Calculated properties

* rhombohedral LaAlO<sub>3</sub> (R-3c, rhombohedral), La-site vacancy (V<sub>La</sub>): r2SCAN with HSE06 band edges full width at half maximum of the emission band at 300 K for electron capture at charge -2 0.68 eV
* LaFeCoC<sub>2</sub> (I-4m2, tetragonal): r2SCAN meta-GGA bulk modulus 181 GPa
* Li5GeP3 (P21/c): r2SCAN meta-GGA per-atom electron population of the occupied Ge(4s) states 1.2, barycentre of the filled part of the Ge 4s band referenced to the valence band edge E<sub>v</sub> -9.73 eV, per-atom electron population of the occupied Ge(4p) states 2.5, per-atom electron population of the occupied P(3p) states 4.4, barycentre of the filled part of the P 3p band referenced to the valence band edge E<sub>v</sub> -2.10 eV
* NiAs-type FeSb (P63/mmc): r2SCAN meta-GGA bulk modulus 72 GPa
* Li<sub>3</sub>LaI<sub>6</sub> (C2, monoclinic): r2SCAN+rVV10 first-neighbor distance r(Li–I) 2.94 Å, first-neighbor distance r(La–I) 3.15 Å
* LiLa2CuO2Se2 (P-4m2): MACE-MPA-0 (machine-learned potential) bulk modulus 69 GPa
* Li<sub>2</sub>FeSiO<sub>4</sub> (P2<sub>1</sub>/c, monoclinic), absolute temperature 300 K: r2SCAN+U 50% quantile of the κ<sub>L</sub>-weighted phonon frequency distribution 63 cm⁻¹, 90% quantile of the κ<sub>L</sub>-weighted phonon frequency distribution 158 cm⁻¹
* Ba3RhAs3 (Cmcm): r2SCAN meta-GGA calculated density 5.77 g/cc, formation energy ΔE<sub>cp</sub> relative to the most competing phases 248 meV atom⁻¹, E<sub>coh</sub> per atom 3.84 eV/atom, DOS(E<sub>F</sub>) 0.41 per eV per atom